Calculations on tetragonal CeNBr (P4/nmm, #129) with r2SCAN+rVV10 yield a conduction-band effective mass of 21.00 m0.
Calculations on hexagonal MoSe2 (0001) covered by trigonal Pd3P2S8 (0001) with r2SCAN+rVV10 with HSE06 band edges yield a band offset VBM(Pd3P2S8) − VBM(MoSe2) of -1.63 eV and a band offset CBM(Pd3P2S8) − CBM(MoSe2) of -0.513 eV.
Calculations on the orthorhombic NaCoF3(110) surface (Cmcm, #63) (film thickness 5.7 Å) with r2SCAN yield a surface electron affinity (EA) of 3.11 eV.
Calculations on Sn2O3 (R-3) with r2SCAN + spin-orbit coupling yield a spin splitting of the valence band of 0.00 meV, a spin-splitting parameter α of the valence band of 0.00 eV Å, a spin splitting of the conduction band of 0.00 meV and a conduction-band spin-splitting constant α of 0.00 eV Å.
Calculations on an Al atom occupying a Ga lattice site complexed with a Be atom occupying a Ga lattice site (Al_Ga–Be_Ga) in beta-Ga2O3 with HSE06 yield a (+1/0) donor level above the valence band of 0.57 eV, a donor ionization energy (+1/0) of 3.61 eV, an acceptor ionization energy (0/-1) of 1.21 eV and a (0/-1) acceptor level below the conduction band of 2.97 eV.
With PET-OMat-S (machine-learned potential), we obtain for Ni2Ge (P63/mmc) (-2% biaxial strain in the (0001) plane) (remark: without LO-TO splitting) a highest Γ-point phonon frequency of 325 cm⁻¹.
With HSE06, we obtain for Pt7Zn (Fm-3m) a lowest optical-branch frequency at the BZ center (negative for an imaginary mode) of 82.03 cm⁻¹.
With PBEsol, we obtain for cubic Sr3CdS4 (Pm-3m, #221) an atomic volume of 25.0 Å3/atom.
Calculations on orthorhombic Sr3Ga4 (Cmcm, #63) with r2SCAN yield a plasma frequency ωp of 2.81 eV, an rms Fermi velocity ⟨v_F²⟩^(1/2) of 3.94 ×10⁵ m/s, a ρ0 × λ of 25.6 ×10⁻¹⁶ Ω m², a minimum plasma energy ħω_p of 1.60 eV, a maximum plasma energy ħω_p of 3.80 eV and a ρ × λ (best axis) of 15.2 ×10⁻¹⁶ Ω m².
With LDA, we obtain for tetragonal TiMo2 (I4/mmm, #139) (remark: doubtful: it includes the strain energy of another functional's geometry) a ΔEf of -0.16 eV/atom.
With r2SCAN+rVV10, we obtain for the triclinic PtICl(1-30) surface (P-1, #2) a surface energy σ of 0.17 J/m2.
Calculations on Sr3Zn2In2Ge4 (P-3m1) with r2SCAN yield an electronic density of states at the Fermi level N(EF) of 0.052 per eV per atom.
Calculations on monoclinic BaLaFeSnO6 (Pc, #7) ((001)-layered antiferromagnetic order) with HSE06 yield a magnetization M of 0.00 Bohr magnetons per atom.
Calculations on the tetragonal LaRhGe3(110) surface (I4mm, #107) with r2SCAN yield a surface energy σ of 1.13 J/m2.
With r2SCAN, we obtain for an Y atom occupying a La lattice site (Y_La) (15-fold site) in monoclinic La4Pd2Sn5 (C2/m, #12) (1/12 substitution) a substitution energy E_sub of 0.36 eV.
Calculations on triclinic RaPd(IO3)4 (P1, #1) with r2SCAN yield a mean Bader atomic volume of radium of 28.3 Å3, a mean Bader atomic volume of palladium of 19.1 Å3, a mean Bader atomic volume of iodine of 17.3 Å3 and a mean Bader atomic volume of oxygen of 16.1 Å3.
Calculations on a Si antisite on the Sn site (Si_Sn) in tetragonal ordered MgSn0.5Si0.5As2 (I-4, #82) (optimal growth conditions for forming the defect) with r2SCAN+rVV10 with HSE06 band edges yield a ΔHf (EF = E_VBM + Eg/2) of 0.14 eV.
Calculations on a Ga atom occupying a Si lattice site (Ga_Si) in orthorhombic PtSi2 (Pnnm, #58) (1/16 substitution) with r2SCAN-L yield a density of states within about 0.4 eV of the Fermi energy of 0.362 states/eV per atom.
Calculations on a cubic PrH2 (111)/cubic YSe (100) stack with r2SCAN+rVV10 yield an interface separation energy of 0.908 J/m2, a shortest interatomic distance across the interface of 2.10 Å and a CPD of 0.0712 eV.
Calculations on tetragonal Ba4SnBi4 (P4_2/nmc, #137) with r2SCAN+rVV10 yield a Ba 5d contribution to N(EF) in states per eV per Ba atom of 0.050, a Sn 5s contribution to N(EF) in states per eV per Sn atom of 0.025, a Sn 5p contribution to N(EF) in states per eV per Sn atom of 0.008, a Bi 6s contribution to N(EF) in states per eV per Bi atom of 0.001 and a Bi 6p contribution to N(EF) in states per eV per Bi atom of 0.11.
With r2SCAN, we obtain for CdC2O4 (P21/c) (at 300 K) a single-grain lattice thermal conductivity κl (a axis, 100 nm grain) of 2.2 W/mK, a lattice thermal conductivity along the b axis within a single 100 nm grain of 1.7 W/mK and a c-axis κph within one 100 nm crystallite of 2.7 W/mK.
With r2SCAN+rVV10, we obtain for monoclinic CsPu2Cl6 (C2/m, #12) an energy above the hull (EAH) of 60 meV atom⁻¹, a cohesive energy (E_coh) of 4.19 eV/atom, a theoretical density of 4.19 g/cm^3 and an E_form (SOC) of -2.363 eV/atom.
Calculations on trigonal NbMo2SiC4 (P3m1, #156) with TM yield an atomic volume of 12.1 Å3/atom.
With PBEsol, we obtain for tetragonal La2YAg (I4/mmm, #139) an atomic volume of 28.8 Å3/atom.